Simulation summary

crystal, symmetry, method, result
CdK₂PuS₄, P2/m, r2SCAN+rVV10, unit cell volume 200.3 Å³; number of atoms in the cell 8; volume per atom 25.04 Å³
Br₅ClPtRa, Cm, PBEsol, unit cell volume 479.5 Å³; number of atoms in the cell 16; volume per atom 29.97 Å³
Mn₂RhTi, F4̄3m, r²SCAN, conventional cell volume (16 atoms) 233.4 Å³
BeKSb, P4/nmm, r2SCAN+rVV10, unit cell volume 151.7 Å³; number of atoms in the cell 6; volume per atom 25.28 Å³
2H-CrS₂, P6₃/mmc, r2SCAN+rVV10, unit cell volume 98.35 Å³; number of atoms in the cell 6; volume per atom 16.39 Å³
ordered Sn₀.₃₇₅Si₀.₆₂₅, Cmm2, r²SCAN, unit cell volume 401.7 Å³; number of atoms in the cell 16; volume per atom 25.11 Å³
Ge₂Nb₂TaTi, P4mm, LDA, cell volume 98.29 Å³; number of atoms in the cell 6; volume per atom 16.38 Å³
AlN₄Sc₄, I4/m, r²SCAN, unit-cell volume 216.0 Å³; number of formula units Z 2; volume per atom 12.00 Å³
As₂W, C2/m, PBE, cell volume (Z = 4) 207.6 Å³; volume per atom 17.30 Å³
BGe₁₅HfNb₃₁, Cm, r²SCAN, cell volume (96 atoms) 1631 Å³
MoN₃Zr₂, P3̄m1, PBEsol, unit cell volume 66.60 Å³; number of atoms in the cell 6; volume per atom 11.10 Å³
CdCu₂O₃SeSi, Cm, r²SCAN, cell volume V 223.1 Å³; number of formula units Z 2
GaInPSb, Pmm2, SG4, unit-cell volume 212.9 Å³; number of formula units Z 2
O₃SiZn, Imm2, rigid-ion Morse (force field), unit cell volume 181.8 Å³; number of formula units Z 4; volume per atom 9.092 Å³
cubic MoO₃Sr, -, CHGNet 0.3.0 (machine-learned potential), unit cell volume (Z = 1) 67.98 Å³; volume per atom 13.60 Å³
Mo₄N₆WZr, P3m1, PET-OMat-S (machine-learned potential), unit cell volume 125.1 Å³; number of formula units Z 1; volume per atom 10.43 Å³
Bi₂CsKO₄, C2, r²SCAN, volume of the unit cell 357.8 Å³; number of formula units Z 2
MgHfF6, Fm-3m, r²SCAN, unit-cell volume (32 atoms) 502.9 Å³
NbO₈Zr₃, P4̄m2, PBEsol, conventional cell volume 130.7 Å³; number of atoms in the cell 12
Hf₂SnY, Cmcm, r²SCAN, conventional cell volume 403.4 Å³; number of formula units Z 4
O₆Pb₂SeTe, Pm, SevenNet-l3i5 (machine-learned potential), unit-cell volume 176.5 Å³; number of formula units Z 1
ordered Cd₀.₅Zn₀.₅S, R3m, r²SCAN, volume of the conventional unit cell (hexagonal axes) 268.7 Å³; number of atoms in the cell 12; volume per atom 22.39 Å³
Ag₂I₃O₁₁V, Pbca, r2SCAN0, cell volume (136 atoms) 1946 Å³
ordered LiGa₀.₅Al₁.₅, Pmmm, PET-OMat-S (machine-learned potential), unit cell volume (6 atoms) 106.2 Å³
Co2AlSi, P4/mmm, HSE06, cell volume (4 atoms) 43.29 Å³; volume per atom 10.82 Å³
Hg7In, Fm-3m, PET-OMat-S (machine-learned potential), conventional cell volume (32 atoms) 914.6 Å³
Li2TiGeO5, Pmn21, r²SCAN, volume of the unit cell 193.3 Å³; number of atoms in the cell 18; volume per atom 10.74 Å³
Ag₂Ir₂Ni₅Pt₇, I4̄2m, PBEsol, conventional cell volume 439.4 Å³; number of formula units Z 2; volume per atom 13.73 Å³
Al₃InP₄, Pmm2, r²SCAN, unit cell volume 173.7 Å³; number of formula units Z 1
Mg₂STe, P4̄m2, SevenNet-l3i5 (machine-learned potential), unit cell volume 113.3 Å³; number of formula units Z 1; volume per atom 28.32 Å³
SrRhSn, P4/nmm, BEEF-vdW, conventional cell volume 160.3 Å³; number of atoms in the cell 6; volume per atom 26.71 Å³
Pd₄Y₃, R3̄, LDA, cell volume (hexagonal axes) 810.7 Å³; number of formula units Z 6; volume per atom 19.30 Å³